Calculated properties

Formula & Symmetry & Functional & Result \\
\hline
rutile GeO2 & P42/mnm & hybrid DFT (HSE06) & conventional cell volume 55.62 Å³; number of formula units Z 2; volume per atom 9.270 Å³ \\
Pd3Pb2Te2 & Pmmn, no. 59 & r2SCAN+rVV10 & unit-cell volume (14 atoms) 330.7 Å³ \\
CuGe2N3 & Cmc21 & DFT (r2SCAN) & volume of the conventional unit cell (24 atoms) 269.0 Å³ \\
Lu2Pd4TlBi & P4/mmm, no. 123 & DFT (r2SCAN) & cell volume V 154.9 Å³; number of atoms in the cell 8 \\
Li4Ni3F12 & R-3 & DFT (r2SCAN) & cell volume V (hexagonal axes, Z = 3) 559.7 Å³ \\
NaLuPd6O8 & Pm-3, no. 200 & DFT (PBEsol) & unit cell volume 185.6 Å³; number of formula units Z 1; volume per atom 11.60 Å³ \\
AgScTe2 & P-4m2, no. 115 & mBEEF & cell volume V 137.2 Å³; number of formula units Z 1 \\
ThCuGeP & P4/nmm & DFT (r2SCAN) & conventional cell volume 153.8 Å³; number of atoms in the cell 8 \\
Ba2ZnNiO5 & Pmc21, no. 26 & r2SCAN+U & unit cell volume 527.4 Å³; number of formula units Z 4 \\
KLiTa2O6 & Cmmm & DFT (PBEsol) & unit cell volume 246.8 Å³; number of formula units Z 2 \\
La2Cu3ZnSn4 & P-4m2 & DFT (r2SCAN) & unit-cell volume 218.3 Å³; number of atoms in the cell 10 \\
MgHgSe2 & Pmn21, no. 31 & HSEsol & conventional cell volume 216.4 Å³; number of formula units Z 2 \\
CaTiO3 & Imma & PET-OMAD-S (machine-learned potential) & volume of the conventional unit cell (Z = 4) 221.1 Å³; volume per atom 11.06 Å³ \\
TaWN & P4/nmm, no. 129 & DFT (PBEsol) & unit cell volume 73.72 Å³; number of formula units Z 2; volume per atom 12.29 Å³ \\
NiIn3 & Pm-3m, no. 221 & DFT-LDA & volume of the unit cell 75.28 Å³; number of formula units Z 1 \\
B2 TiAl & - & EAM (force field) & conventional cell volume 35.23 Å³; number of formula units Z 1 \\
SrSn3Cl8 & Pm-3m, no. 221 & r2SCAN+rVV10 & volume of the conventional unit cell (12 atoms) 326.5 Å³ \\
rock salt BaTe & Fm-3m, no. 225 & DFT (r2SCAN) & cell volume V 355.2 Å³; number of formula units Z 4 \\
Cs2SnF6 & Fm-3m & DFT (r2SCAN) & unit cell volume 770.5 Å³; number of atoms in the cell 36 \\
MgZn5S6 & P3m1, no. 156 & PBEsol+U & volume of the unit cell (Z = 1) 228.0 Å³; volume per atom 19.00 Å³ \\
Mo3ZrNb2N6 & P3m1, no. 156 & DFT (r2SCAN) & unit cell volume (12 atoms) 127.7 Å³ \\
RbSnTe2F & P21/m, no. 11 & PET-MAD-S 1.6 (machine-learned potential) & volume of the unit cell 309.7 Å³; number of formula units Z 2 \\
ScInS3 & Cmc21 & DFT-LDA & unit cell volume 440.1 Å³; number of formula units Z 4; volume per atom 22.01 Å³ \\
LaRu4Ir4Ga8 & I4/mmm, no. 139 & DFT (r2SCAN) & unit cell volume (Z = 2) 518.2 Å³ \\